compound; space group; theory; result
NiHf₃S₆ (nickel hafnium sulfide); C2/m; DFT (r2SCAN); volume of the unit cell (40 atoms) 857.2 Å³
HgCdSbBr; Pmma; r2SCAN+rVV10; "volume of the unit cell (Z = 4) 546.7 Å³; volume per atom 34.17 Å³"
HgZnSe₂ (mercury zinc selenide); R3m; PET-OMat-S (machine-learned potential); "volume of the unit cell (hexagonal axes) 325.0 Å³; number of formula units Z 3"
MgCdZn₂O₄ (magnesium cadmium zinc oxide); Pmm2; DFT-LDA; volume of the unit cell (8 atoms) 98.96 Å³
K₂BiTaO₆ (potassium bismuth tantalum oxide); P4/mbm; DFT (r2SCAN); "volume of the unit cell 268.8 Å³; number of formula units Z 2"
8H-ZnS; P63mc; DFT (r2SCAN); "volume of the unit cell (16 atoms) 313.3 Å³; volume per atom 19.58 Å³"
CaCuAs; P4/nmm; OFR2; volume of the unit cell (Z = 2) 113.6 Å³
LiNbWO₆ (lithium niobium tungsten oxide); P-42₁m; DFT (r2SCAN); "volume of the unit cell 203.4 Å³; number of atoms in the cell 18"
B₂CV₆; R-3; r2SCAN-L; volume of the unit cell (hexagonal axes, 27 atoms) 302.8 Å³
YScAl₂N₄ (yttrium scandium aluminum nitride); C2; PW91; "volume of the unit cell 354.2 Å³; number of formula units Z 4"
Ag₂Au₄Sb (silver gold antimonide); I4/mmm; DFT (r2SCAN); volume of the unit cell (Z = 2) 270.2 Å³
rock-salt MgTe; -; DFT (r2SCAN); "volume of the unit cell (Z = 4) 210.6 Å³; volume per atom 26.32 Å³"
CS₂O₃F₂; P3₁21; r2SCAN+D4; "volume of the unit cell 328.8 Å³; number of atoms in the cell 24"
Cs₄PI; R-3m; PET-OMat-S (machine-learned potential); volume of the unit cell (hexagonal axes, 18 atoms) 1062 Å³
La₂CuNi₂ intermetallic; Immm; hybrid DFT (HSE06); volume of the unit cell (Z = 2) 198.5 Å³
Pb₂ZrHfO₆ (lead zirconium hafnium oxide); P4/mmm; DFT (PBEsol); "volume of the unit cell 140.4 Å³; number of formula units Z 1"
Cu₃VTe₃Se; R3m; DFT (r2SCAN); "volume of the unit cell (hexagonal axes) 594.0 Å³; number of formula units Z 3"
W₈SiC₃; R-3m; DFT (PBEsol); volume of the unit cell (hexagonal axes, Z = 3) 474.8 Å³
Cs₂Pb₂Br₃Cl₃; R-3m; SevenNet-0 (machine-learned potential); "volume of the unit cell (hexagonal axes) 1217 Å³; number of formula units Z 3; volume per atom 40.57 Å³"
ScAuGaAl₄ intermetallic; P4/mmm; HSEsol+SOC; volume of the unit cell (Z = 1) 121.5 Å³
GaS; P-6m2; PET-MAD-S 1.6+D3(BJ) (machine-learned potential); "volume of the unit cell (8 atoms) 170.8 Å³; volume per atom 21.35 Å³"
NaK3Br4; Cmmm; LAK; "volume of the unit cell 528.0 Å³; number of formula units Z 2"
NaSbF₆; Fm-3m; DFT (r2SCAN); volume of the unit cell (Z = 4) 566.4 Å³
Cr2F5; P-1; DFT (PBE); "volume of the unit cell 203.4 Å³; number of atoms in the cell 14"
CuMo; P4/mmm; SevenNet-0 (machine-learned potential); "volume of the unit cell (Z = 1) 27.65 Å³; volume per atom 13.83 Å³"
Pb₂SiGe₃; Imm2; SevenNet-l3i5 (machine-learned potential); "volume of the unit cell 348.8 Å³; number of atoms in the cell 12; volume per atom 29.07 Å³"
WO₂F₂; Pmc2₁; rev-vdW-DF2; "volume of the unit cell 195.2 Å³; number of atoms in the cell 10"
NiIn₆ intermetallic; P4/mmm; SevenNet-0 (machine-learned potential); "volume of the unit cell (Z = 1) 168.8 Å³; volume per atom 24.12 Å³"
InBAl₂Sb₄; I-4; HISS; volume of the unit cell (16 atoms) 430.9 Å³
MgPbO2; P4/nmm; rev-vdW-DF2; volume of the unit cell (8 atoms) 146.1 Å³
SnSi3CGe3; Cm; DFT (r2SCAN); "volume of the unit cell 310.4 Å³; number of formula units Z 2; volume per atom 19.40 Å³"
ZrTi₂GeO₈; Cm; PET-OMat-S (machine-learned potential); volume of the unit cell (24 atoms) 295.0 Å³